First-principles data

Q: What does HSE give for monoclinic Ag₂Cl₂F in Cc?
A: The theoretical gap of one spin is 3.43 eV.

Q: What does HSE give for orthorhombic CrOBr₂ in Immm?
A: The theoretical gap of one spin is 2.97 eV.

Q: What does HSE give for TlAm2I6 in P-31m?
A: The theoretical gap of one spin is 4.17 eV.

Task: estimate the HSE result for rhombohedral Bi₆AuO₁₂ in R3̄.
Answer: theoretical gap of one spin 2.01 eV

Task: estimate the HSE result for ZnPtAsO6 in P-31c.
Answer: theoretical gap of one spin 4.32 eV

Task: estimate the HSE result for cubic Sr₂NiCmO₆ in Fm3̄m.
Answer: theoretical gap of one spin 5.19 eV

Q: What does HSE give for tetragonal KCu₂F₈ in I422?
A: The theoretical gap of one spin is 4.16 eV.

Q: What does HSE give for tetragonal La₂MnCuAs₂O₂ in P4̄m2?
A: The theoretical gap of one spin is 1.99 eV.

Task: estimate the HSE result for AgIr5S8 in F-43m.
Answer: theoretical gap of one spin 0.97 eV

Q: What does HSE give for tetragonal Ag₂CoF₆ in P4₂/mnm?
A: The theoretical gap of one spin is 3.03 eV.

Task: estimate the HSE result for cubic Ba₂IrO₆ in Fm3̄m.
Answer: theoretical gap of one spin 1.37 eV

Task: estimate the HSE result for triclinic RuCl₂F₅ in P1̄.
Answer: theoretical gap of one spin 0.73 eV

Task: estimate the HSE result for orthorhombic BaNiNp₂S₄ in Cmcm.
Answer: theoretical gap of one spin 1.07 eV